orthorhombic Ti3GaC in Cmcm, No. 63, -2.4% uniaxial deformation along [001], cell otherwise fixed by DFT (PBEsol) => lowest optical phonon at the zone centre (negative if imaginary) 141.4 cm⁻¹
orthorhombic SrScO(BO3) in Pnma, No. 62 by DFT (r2SCAN) => mean on site force constant (Sr) 144 N/m, mean on site force constant (Sc) 234 N/m, mean on site force constant (B) 607 N/m, mean on site force constant (O) 272 N/m
orthorhombic NbCrCo in Imma, No. 74, external pressure of 12 GPa by hybrid DFT (HSE06) => lowest optical phonon at the zone centre (negative if imaginary) -101.0 cm⁻¹
LiCu2GaTi2O8 in Imm2 by r2SCAN+U => density 4.80 g/cm³, energy above competing phases 65 meV/atom
ZnW2O5 in P3m1 by DFT (r2SCAN) => density 9.61 g/cm³, energy above competing phases 19 meV/atom, cohesive energy 5.94 eV/atom, states at Fermi level 0.05 per eV per atom
rhombohedral ZnGaPS in R3m, No. 160 by DFT (r2SCAN) => largest Pockels coefficient 1.90 pm/V, largest n3r 37.5 pm/V, largest n3r over the permittivity along the field 3.72 pm/V
monoclinic Cu2B2SeS3 in C2, No. 5, (20-1) facet, top layer Cu, then S, from the bulk band edges by DFT (r2SCAN) => surface electron affinity 2.97 eV
orthorhombic Th2P3S in Pmma, No. 51, (001) facet by r2SCAN+rVV10 => surface energy 0.81 J/m²
CdZn3Se4 in Amm2 by r2SCAN+rVV10 and r2SCAN => elastic constant (C11) 101 GPa, elastic constant (C12) 33.9 GPa, elastic constant (C13) 52.7 GPa, elastic constant (C22) 104 GPa, elastic constant (C23) 54.7 GPa, elastic constant (C33) 83.6 GPa
MgSc2HfO6 in R-3 by DFT (LDA) => bulk modulus 135 GPa
orthorhombic Mg14NiAlO16 in Pmmm, No. 47 by r2SCAN+U => field gradient Vzz (Ni) -17.4 ×10²¹ V/m², field gradient's asymmetry (Ni) 0.01, quadrupole coupling size (Ni) 68.0 MHz, highest NQR line (Ni) 34.0 MHz, field gradient Vzz (Al) -4.95 ×10²¹ V/m², field gradient's asymmetry (Al) 0.45
cubic Co8IrS8 in Fm-3m, No. 225 by DFT (r2SCAN) => nearest neighbours (Co–S) 2.11 Å, nearest neighbours (Ir–S) 2.38 Å
trigonal Ta2TiSi2C5 in P3m1, No. 156, external pressure of 5 GPa by DFT (r2SCAN) => calculated band gap 0.00 eV
NdCo12B6 in R-3m, (02-21) surface, ending in Nd over 2 Co by DFT (r2SCAN) => work function 3.57 eV
hexagonal silicon carbide (SiC) in P63mc, No. 186 by r2SCAN shifted to the HSE06 gap => refractive index at long wavelengths 2.50, electronic permittivity 6.25, refractive index at 589 nm 2.57, birefringence at long wavelengths 0.036, birefringence at 589 nm 0.043, Abbe number 31 [measured: SiC (hexagonal (synthetic moissanite), P63mc): size of the birefringence 0.043 (single crystal, at 589 nm); SiC (phase not stated): electronic permittivity 6.7 (table mostly at 300 K); SiC (α, wurtzite, P63mc): refractive index 2.65 (300 K)]
monoclinic TaPdTe2 in P21/c, No. 14 by r2SCAN+rVV10 => states at Fermi level with spin-orbit coupling 0.33 per eV per atom
rhombohedral NiCr3(SO4)6 in R3, No. 146 by hybrid DFT (HSE06) => sizes of the largest moments within atomic spheres (Cr) 2.46 μB, sizes of the largest moments within atomic spheres (Ni) 1.76 μB
tetragonal CdPbP2 in I-42d, No. 122 by DFT (LDA) => lowest optical phonon at the zone centre (negative if imaginary) 51.19 cm⁻¹
orthorhombic CoBO3 in Pbca, No. 61 by Boltzmann equation in r2SCAN => share of the lattice thermal conductivity that is tunnelling between modes at 300 K by the Boltzmann equation in r2SCAN 1.00 %, mean width of the phonons, as a share of their frequency, at 300 K by the Boltzmann equation in r2SCAN 0.40 %
tetragonal Nb2RuPtSn2 in I-42d, No. 122, (101) facet, top layer a half layer of Pt, then NbSn and Ru, from the bulk band edges by hybrid DFT (HSE06) => surface electron affinity 3.71 eV
Al5SeS4 in Immm, on the lattice of Sc5SeS4 by DFT (PBEsol) => bulk modulus 72 GPa
NaLiGe4O9 in Pca21 by DFT (r2SCAN) => bulk modulus 98 GPa
trigonal Bi2AsSe3 in P-3m1, No. 164 by r2SCAN+D4 => volume 27.9 Å³ per atom
triclinic C5H10BrN3O in P-1, No. 2 by r2SCAN+rVV10 shifted to the HSE06 gap => onset of direct absorption at 1 per μm 3.48 eV, calculated onset above band gap 0.01 eV, onset of direct absorption at 10 per μm 3.61 eV, direct absorption at 589 nm 0.00 per μm, efficiency of an ideal solar cell 0.5 μm thick by direct absorption 1.3 %